{"formula": "PdNiGe₂Si₂", "sg": "R3̄m, No. 166", "xc": "SevenNet-0 (machine-learned potential)", "remark": "doubtful: it relaxed to a cell whose proportions differ from the given one's by over 8%; without LO-TO splitting", "highest phonon wavenumber at q = 0 (without LO–TO splitting) [cm⁻¹]": 268}
{"formula": "VFe2Co", "sg": "P4/mmm", "xc": "r2SCAN", "formation energy per atom [eV per atom]": -0.1}
{"formula": "Sr₂PdPt₃", "sg": "R3̄m, No. 166", "xc": "r2SCAN", "electronic density of states N(EF) with SO coupling [per eV per atom]": 0.64}
{"formula": "Bi₂MgO₂F₄", "sg": "P2₁/c, No. 14", "xc": "HSE06", "formation energy per atom [eV per atom]": -2.4}